{"compound": "rhombohedral V4Mo", "space_group": "R-3m, #166", "method": "PET-OMAD-S (machine-learned potential)", "Hill-averaged shear modulus G_H [GPa]": 27.11, "Hill-averaged Young's modulus [GPa]": 77.45, "elastic stiffness c11 [GPa]": 214.3, "elastic stiffness c12 [GPa]": 159.2, "elastic stiffness c13 [GPa]": 167.5, "elastic stiffness c33 [GPa]": 208.1}
{"compound": "orthorhombic YGaAl3N5", "space_group": "Imm2, #44", "method": "PET-OMat-S (machine-learned potential)", "remark": "doubtful: the cell is unstable against strain in DFT", "Hill-averaged shear modulus G_H [GPa]": 58.01, "Hill-averaged Young's modulus [GPa]": 155.6, "Hill-averaged Poisson ratio": 0.341, "polycrystalline longitudinal sound velocity [km/s]": 7.557, "speed of sound (shear waves, polycrystal) [km/s]": 3.712, "Debye temperature from elastic wave velocities [K]": 538.9}
{"compound": "rhombohedral La2Rh3Au", "space_group": "R-3m, #166", "method": "MACE-MPA-0 (machine-learned potential)", "Hill-averaged shear modulus G_H [GPa]": 29.52, "Hill-averaged Young's modulus [GPa]": 81.65, "elastic stiffness c11 [GPa]": 169.1, "elastic stiffness c12 [GPa]": 95.03, "elastic stiffness c13 [GPa]": 91.02, "elastic stiffness c33 [GPa]": 157.0}
{"compound": "tetragonal HfZr2Al", "space_group": "I4/mmm, #139", "method": "PET-MAD-S 1.6 (machine-learned potential)", "Hill-averaged shear modulus G_H [GPa]": 38.40, "Hill-averaged Young's modulus [GPa]": 101.4, "elastic stiffness c11 [GPa]": 122.7, "elastic stiffness c12 [GPa]": 93.66, "elastic stiffness c13 [GPa]": 65.53, "elastic stiffness c33 [GPa]": 148.3}
{"compound": "Cu2HgGeSe2Te2", "space_group": "Amm2", "method": "PET-MAD-S 1.6 (machine-learned potential)", "Hill-averaged shear modulus G_H [GPa]": 21.40, "Hill-averaged Young's modulus [GPa]": 56.76, "maximum phonon frequency at Γ (simulation cell) [cm^-1]": 243.6, "energy relative to the Fmm2 ordering [meV per atom]": 0.163, "Hill-averaged Poisson ratio": 0.326, "polycrystalline longitudinal sound velocity [km/s]": 3.571}
{"compound": "Cu3AgAl4O8", "space_group": "R-3m", "method": "SevenNet-0 (machine-learned potential)", "Hill-averaged shear modulus G_H [GPa]": 64.89, "Hill-averaged Young's modulus [GPa]": 171.8, "elastic stiffness c11 [GPa]": 254.6, "elastic stiffness c12 [GPa]": 77.86, "elastic stiffness c13 [GPa]": 89.05, "elastic stiffness c33 [GPa]": 518.1}
{"compound": "trigonal MoNb4CN4", "space_group": "P3m1, #156", "method": "MACE-MPA-0 (machine-learned potential)", "Hill-averaged shear modulus G_H [GPa]": 135.2, "Hill-averaged Young's modulus [GPa]": 361.1, "elastic stiffness c11 [GPa]": 566.4, "elastic stiffness c12 [GPa]": 267.9, "elastic stiffness c13 [GPa]": 230.6, "elastic stiffness c33 [GPa]": 694.5}
{"compound": "monoclinic Mg2Zn5S5Se2", "space_group": "Cm, #8", "method": "PET-OMat-S (machine-learned potential)", "Hill-averaged shear modulus G_H [GPa]": 26.59, "Hill-averaged Young's modulus [GPa]": 69.51, "Hill-averaged Poisson ratio": 0.307, "polycrystalline longitudinal sound velocity [km/s]": 5.050, "speed of sound (shear waves, polycrystal) [km/s]": 2.664, "Debye temperature from elastic wave velocities [K]": 316.6}